Simulation summary

r2SCAN+rVV10 run on (001)-oriented CuAu-I ordered In₀.₅Ga₀.₅As surface (P4̄m2), top layer a half layer of In, then As, from the bulk band edges finished: surface ionisation energy = 4.53 eV
HSE06 run on Mo₂Si₄O₇(PO₄)₄ (P1̄) finished: computed bandgap = 3.38 eV
r2SCAN+rVV10 shifted to the HSE06 gap run on CaLa₂Te₄ (I4̄2d) finished: long-wavelength limit of the optical refractive index n∞ = 3.06, electronic part of the relative permittivity (εel) = 9.37, refractive index at a wavelength of 589 nm = 3.74, static electronic birefringence = 0.034, birefringence at 589 nm = 0.043, E_onset (direct absorption, α = 1/μm) = 2.06 eV
r2SCAN+U run on PbPuO₄ (Pbcm) finished: electric field gradient (EFG) Vzz at lead nuclei = -15.0 ×10²¹ V/m², (Vxx − Vyy)/Vzz at the Pb site = 0.21